DFT (r2SCAN) gives trigonal barium zinc niobate (Ba₃ZnNb₂O₉) [#164] an isochoric heat capacity (50 K) of 64 J/(mol K), an isochoric heat capacity (100 K) of 156 J/(mol K), an isochoric heat capacity (200 K) of 260 J/(mol K), an isochoric heat capacity (298 K) of 308 J/(mol K), an isochoric heat capacity (600 K) of 354 J/(mol K) and an isochoric heat capacity (1000 K) of 366 J/(mol K). DFT (r2SCAN) predicts that rhombohedral La₂Zn₁₂Al₅ [#166] has an energy above hull of 38 meV/atom, a cohesive energy of 2.55 eV/atom, a states at Fermi level of 0.32 per eV per atom, an unenhanced Sommerfeld coefficient of 14.4 mJ/(mol K²) and a density of 6.22 g/cm³. DFT (r2SCAN) gives orthorhombic Ba₃SrCa₄ [#31] an energy above hull of 0.0 meV/atom, a cohesive energy of 2.04 eV/atom, a states at Fermi level of 0.40 per eV per atom, an unenhanced Sommerfeld coefficient of 7.52 mJ/(mol K²) and a density of 2.60 g/cm³. PBEsol+DMFT gives the (100) face of tetragonal CaTi₂Ga₄ [#139] (3.4 Å film) an electronic heat capacity coefficient γ of 20.223 mJ/(mol K²). DFT (r2SCAN) gives rhombohedral Mg₂Sc₃CrS₈ [#166] a vibrational entropy (50 K) of 21 J/(mol K), a vibrational entropy (100 K) of 87 J/(mol K), a vibrational entropy (200 K) of 238 J/(mol K), a vibrational entropy (298 K) of 356 J/(mol K), a vibrational entropy (600 K) of 584 J/(mol K) and a vibrational entropy (1000 K) of 759 J/(mol K). DFT (r2SCAN) gives YAg(CO3)2 [C2/c] an isochoric heat capacity (50 K) of 44 J/(mol K), an isochoric heat capacity (100 K) of 91 J/(mol K), an isochoric heat capacity (200 K) of 135 J/(mol K), an isochoric heat capacity (298 K) of 161 J/(mol K), an isochoric heat capacity (600 K) of 207 J/(mol K) and an isochoric heat capacity (1000 K) of 230 J/(mol K). PBEsol+DMFT gives tetragonal ZrTi₄N₅ [#139] an electronic heat capacity coefficient γ of 12.06 mJ/(mol K²). DFT (r2SCAN) gives monoclinic NbPt₈Ga₂ [#12] an energy above hull of 69 meV/atom, a cohesive energy of 5.76 eV/atom, a states at Fermi level of 0.71 per eV per atom, an unenhanced Sommerfeld coefficient of 18.4 mJ/(mol K²), a density of 17.66 g/cm³ and a formation energy with spin-orbit coupling of -0.503 eV/atom. DFT (r2SCAN) gives hexagonal CaPd₆Al₄ [#187] an energy above hull of 15 meV/atom, a cohesive energy of 4.60 eV/atom, a states at Fermi level of 0.29 per eV per atom, an unenhanced Sommerfeld coefficient of 7.5 mJ/(mol K²) and a density of 7.34 g/cm³. DFT (r2SCAN) gives pyrochlore In₂Ir₂O₇ an isochoric heat capacity (50 K) of 43 J/(mol K), an isochoric heat capacity (100 K) of 100 J/(mol K), an isochoric heat capacity (200 K) of 174 J/(mol K), an isochoric heat capacity (298 K) of 213 J/(mol K), an isochoric heat capacity (600 K) of 255 J/(mol K) and an isochoric heat capacity (1000 K) of 267 J/(mol K). DFT (r2SCAN) predicts that orthorhombic La₂Pt₃Ga₂ [#63] has an energy above hull of 0.0 meV/atom, a cohesive energy of 5.51 eV/atom, a states at Fermi level of 0.44 per eV per atom, an unenhanced Sommerfeld coefficient of 7.21 mJ/(mol K²), a density of 11.19 g/cm³ and a formation energy with spin-orbit coupling of -1.109 eV/atom. PBEsol+DMFT gives tetragonal TaNbRu₂Co₂Al₂ [#115] (1 + 1 superlattice) an electronic heat capacity coefficient γ of 36.624 mJ/(mol K²).